{"compound": "AuCu2PdPt", "space_group": "Cm, monoclinic", "method": "vdW-DF3-opt1", "volume of the conventional unit cell [Å³]": 141.2, "number of atoms in the cell": 10}
{"compound": "Ge6SiSn", "space_group": "P3m1, trigonal", "method": "LDA", "volume of the conventional unit cell [Å³]": 182.5, "number of formula units Z": 1, "volume per atom [Å³]": 22.81}
{"compound": "defect stannite ZnGa2Se4", "space_group": "I-42m", "method": "GGA-PBEsol", "volume of the conventional unit cell (14 atoms) [Å³]": 327.1}
{"compound": "Br6CeCsNa", "space_group": "P-31c, trigonal", "method": "r²SCAN+rVV10", "volume of the conventional unit cell (18 atoms) [Å³]": 736.7, "volume per atom [Å³]": 40.93}
{"compound": "Pb3SnSeTe3", "space_group": "R3m", "method": "GGA-PBEsol", "volume of the conventional unit cell (hexagonal axes) [Å³]": 756.4, "number of atoms in the cell": 24}
{"compound": "LaNiRh2", "space_group": "R-3m", "method": "r²SCAN", "volume of the conventional unit cell (hexagonal axes) [Å³]": 614.2, "number of formula units Z": 9}
{"compound": "Cu3O12W4Y", "space_group": "Im-3, cubic", "method": "MACE-MPA-0 (machine-learned potential)", "volume of the conventional unit cell (Z = 2) [Å³]": 466.3}
{"compound": "NiAs-type PtSn", "space_group": "P63/mmc, hexagonal", "method": "BEEF-vdW", "volume of the conventional unit cell (Z = 2) [Å³]": 85.41}